Computed values

Crystal & Symmetry & Method & Result \\
\hline
YZr5N4 & C2/m & r2SCAN meta-GGA & conventional cell volume 302.8 Å³; number of formula units Z 2; volume per atom 15.14 Å³ \\
V5W4Ru & P4/mmm & r2SCAN+D3(BJ)-ATM & volume of the unit cell 141.1 Å³; number of atoms in the cell 10 \\